First-principles data

formula; space group; theory; result
Pd-In compound Pd10In7; P-31m, trigonal; r2SCAN; "unit-cell volume 300.0 Å³; number of formula units Z 1"
NiAs-type barium monoxide; -; r2SCAN; "conventional cell volume 84.68 Å³; number of atoms in the cell 4"
N4Pa3Sb; P4/mmm, tetragonal; r2SCAN; conventional cell volume (8 atoms) 136.2 Å³
Ca4RhN (calcium rhodium nitride); C2/c, monoclinic; r2SCAN; "unit-cell volume 580.8 Å³; number of atoms in the cell 24"
C7H12Cl3CuNO; P-1, triclinic; r²SCAN+rVV10; unit cell volume (Z = 2) 540.5 Å³
Cu6Ga2BiSb (copper gallium bismuth antimonide); P-6m2, hexagonal; PET-OMAD-S (machine-learned potential); unit cell volume (10 atoms) 164.7 Å³
Sb; Pm-3m; LDA; cell volume (1 atom) 28.52 Å³
CrZnSn2O6 (chromium zinc tin oxide); R3, rhombohedral; r2SCAN; "unit cell volume (hexagonal axes) 347.1 Å³; number of atoms in the cell 30; volume per atom 11.57 Å³"